First-principles data

DFT (r2SCAN) predicts that HfZr2Ni (space group #63) has a hyperbolic window width of 0.00 eV and an absorptive part ε2 of the interband dielectric function averaged from 800 to 2500 nm of 49.
Boltzmann equation in r²SCAN, with Ir's mass set to 55 gives MnIrO4 (space group #109) (temperature: 300, mass of: Ir, mass: 55.0) an average phonon linewidth-to-frequency ratio at 300 K from the r2SCAN Boltzmann transport equation with the mass of one element modified of 0.55 %, an off-diagonal share of the phonon thermal conductivity at 300 K from r2SCAN Boltzmann transport with one atomic species assigned a different mass of 0.89 %, a four-phonon scattering fraction for heat-carrying modes at 300 K from the Boltzmann transport equation with r2SCAN and an altered atomic mass for one element of 2.2 % and a mean free path Λ50 at which the normalized cumulative κ_lat reaches 0.5 (r²SCAN BTE, one element's mass modified, T = 300 K) of 113.8 nm.